First-principles data

DFT-r2SCAN run on Ni5B2P (I4/mcm) finished: cell volume per atom = 9.2 A^3/atom
DFT-r2SCAN run on Mg2PdAg (P4/mmm) finished: incompressibility = 83 GPa
r2SCAN+rVV10 run on Cs3CeTh2Se6 (C2/m) finished: magnetization M = 0.14 μB/atom
DFT-r2SCAN run on La2Mg4RhIr (Amm2) finished: single-crystal elastic constant C11 = 77.2 GPa, single-crystal elastic constant C12 = 63.5 GPa, single-crystal elastic constant C13 = 38.1 GPa, single-crystal elastic constant C22 = 70.7 GPa, single-crystal elastic constant C23 = 47.7 GPa, single-crystal elastic constant C33 = 112 GPa
DFT-PBEsol run on Mg2Cd2ZnTe5 (I-4m2) finished: formation enthalpy = -0.55 eV per atom
DFT-r2SCAN run on RbCu3O2 (P-3m1) finished: cell volume per atom = 19.4 A^3/atom
r2SCAN shifted to the HSE06 gap run on Ag3BiS3 (R3c) finished: computed onset energy in excess of the band gap Eg = 0.78 eV, direct absorption onset at α = 10 μm⁻¹ = 2.81 eV, α_dir(589 nm) = 0.00 per μm, theoretical maximum power conversion efficiency of a 0.5 μm thick solar cell from direct absorption = 10.1 %
DFT-r2SCAN run on AlGe (Imm2) finished: unscreened Drude plasma energy = 5.65 eV, lowest of the three principal unscreened plasma energies = 1.85 eV, ħω of the lowest plasmon = 15.20 eV, percentage of solar radiation absorbed by an opaque slab = 48 %, visible light transmittance of a 10 nm film = 39 %, width of the hyperbolic region = 1.60 eV
r2SCAN+U run on Ba5Sm8Mn4O21 (I4/m) finished: θCW without 4f moments = -20 K
r2SCAN+rVV10 run on HgCdS2 (P3m1) finished: shear modulus μ = 14 GPa, Young's modulus = 40 GPa
DFT-r2SCAN run on Ca2Au3AlGe4 (P-4m2) finished: density of states at the Fermi level with spin-orbit coupling = 0.23 per eV per atom
r2SCAN+U run on NaNi(SO4)2 (P-3) finished: ΔE_hull = 86 meV/atom, crystal density = 3.22 g/cm^3
DFT-r2SCAN run on YS/β-Ga2O3 (100) interface finished: interface energy = -2.90 J/m²
HSE03 run on barium zinc oxysulfide (P3m1) finished: computed largest spacing between adjacent energy levels near the Fermi level = 3.284 eV, computed HOMO-LUMO gap = 3.284 eV; vs lab value: BaZnOS (orthorhombic): band gap 3.9 eV
DFT-HSE06 run on C12H14ClN5O2S (P-1) finished: computed smallest direct gap = 4.48 eV, computed E_gap with SO coupling = 4.47 eV
DFT-r2SCAN run on CmMnAsO (P4/nmm) finished: ΔE_hull = 0.0 meV/atom, cohesive energy per atom = 5.22 eV per atom, crystal density = 9.10 g/cm^3, net magnetisation = 0.00 μB per formula unit, SOC-corrected formation energy = -2.024 eV per atom
r2SCAN with HSE06 band edges run on Al2O3 with a Ta3Ag overlayer (remark: a learned potential made the glass; doubtful) finished: hole Schottky barrier = 4.497 eV
TASK run on MgIn2GeN4 (I-42m) finished: computed Eg (direct) = 1.820 eV
r2SCAN+rVV10 run on amorphous Al-doped HfO2 (18 cation % Al) (remark: a learned potential made the glass) finished: specific heat capacity in the harmonic approximation at 100 K = 0.119 kJ/(kg K), specific heat capacity in the harmonic approximation at 150 K = 0.180 kJ/(kg K), specific heat capacity in the harmonic approximation at 200 K = 0.229 kJ/(kg K), specific heat capacity in the harmonic approximation at 250 K = 0.267 kJ/(kg K), specific heat capacity in the harmonic approximation at 300 K = 0.295 kJ/(kg K), specific heat capacity in the harmonic approximation at 400 K = 0.331 kJ/(kg K)
DFT-r2SCAN run on vaesite (nickel disulphide) finished: Curie-Weiss temperature θCW = -359 K; vs lab value: Curie-Weiss temperature -1500 K (pyrite)
DFT-r2SCAN run on Ba2RuN2 (I4/mmm) finished: computed band gap = 0.06 eV
DFT-r2SCAN run on HfNiPdPt (Pmmm) finished: shear modulus μ = 101 GPa, Young's modulus = 263 GPa, Poisson's ratio ν = 0.30, crystal density = 15 g/cm^3, hydrostatic bulk modulus = 214 GPa, A^U = 0.22
DFT-HSE06 run on Mg2Ti3O8 (P6_3mc), chlorine dopant on an oxygen site, crystallographic site 6c, frac. coords. [0.16, 0.84, 0.27] (remark: further charges may be stable) finished: donor level (+/0) above Ev = 3.81 eV, donor level (+/0) below Ec = 0.58 eV
PET-MAD-S 1.6 (machine-learned potential) run on Rh2ZnGe (P4/mmm) finished: lowest zone-centre optic mode frequency (negative when imaginary) = 102.6 cm⁻¹